Computed values

trigonal NbWMo [P3m1, no. 156] by r²SCAN => computed band gap 0.0 eV
cubic NiPdCuSb [F4̄3m, no. 216] by r²SCAN => interband ε2 (0.5 eV) 23, interband ε2 (0.75 eV) 6.7, interband ε2 (1 eV) 3.6, interband ε2 (1.25 eV) 4.9, interband ε2 (1.5 eV) 7.9, interband ε2 (2 eV) 8.0